When Sc4Ru3Ag (No. 166) is calculated with r²SCAN, the bulk elastic modulus is 135 GPa.